Computed values

## Pt5Al in No. 65
r²SCAN results
unscreened Drude ħω_p: 4.89 eV
lowest principal unscreened plasma frequency: 4.22 eV
localised surface plasmon Q factor (−ε_1/ε_2) for 633 nm light: 0.30
solar absorptance of an opaque sample: 32 %
T_vis of a 10 nm film: 16 %
spectral extent of optical hyperbolicity: 0.00 eV

## orthorhombic ZnSiN2 in No. 33, Va_Zn center, in the growth that favours it most
r²SCAN with HSE06 band edges results
remark: further charges may be stable
E_form at the VBM (q = -1): 6.24 eV
E_form at the VBM (q = -2): 8.02 eV

## Al3BC3 in P63cm, C vacancy, site 6c at 0.33 0 0.02, in the growth that favours it most
r²SCAN with HSE06 band edges results
remark: further charges may be stable
E_form at the VBM (q = +2): 0.39 eV
E_form at the VBM (q = +1): 1.69 eV
E_form at the VBM (q = 0): 3.49 eV
E_form at the VBM (q = -1): 5.96 eV
E_form at the VBM (q = -2): 9.03 eV

## Sc6S5 in C2/m, (001) surface, ending in 3 Sc over 3 S
r²SCAN results
work function: 4.0 eV

## BaSrYNbO6 in No. 216
derived from the RPA on formation and cohesion (on r²SCAN's orbitals) results
E_form(RPA) normalised by the number of O atoms: -5.57 eV

## CsTiBr4 in No. 15
r²SCAN+U+rVV10 results
magnitude of the Ti quadrupole coupling constant: 18.8 MHz
maximum titanium nuclear quadrupole resonance (NQR) frequency: 4.01 MHz

## Pb3O4 in No. 55
r²SCAN with spin–orbit coupling results
undoped thermopower S at 600 K with relaxation time inversely proportional to the DOS: 427 μV/K
undoped thermopower S at 900 K with relaxation time inversely proportional to the DOS: 277 μV/K

## Li2Nb(PO4)2 in No. 58
r²SCAN results
c-axis hole mass m_h,c: 5.8 m_0